crystal & symmetry & case & functional & result & lab value \\
\hline
CsClO$_4$ (cesium perchlorate) & Pnma, No. 62 & - & DFT-HSE06 & theoretical minimum direct band gap 7.77 eV & - \\
SrGa$_2$ (strontium digallide) & P6/mmm, No. 191 & - & DFT-r2SCAN & Fermi-level DOS projected onto Sr 4d orbitals (per eV per Sr atom) 0.38; Fermi-level DOS projected onto Ga 4s orbitals (per eV per Ga atom) 0.007; Fermi-level DOS projected onto Ga 4p orbitals (per eV per Ga atom) 0.36 & - \\
Y3Ga5O12 & Ia-3d & - & DD-r2SCANH with spin-orbit coupling & theoretical electronic band gap 6.60 eV & band gap = 6.6 eV (garnet, 298 K) \\
Zn2TeSe & P-4m2 & (112) surface, ending in Zn2TeSe over Zn2TeSe & r2SCAN+rVV10 & surface energy σ 0.46 J/m2 & - \\